Calculated properties

According to WC, Bi on the Ge site (site 8 of 8) in SnSiGe2 in P1 (substitution level 1/16) has a theoretical gap between filled and empty levels of 0.000 eV.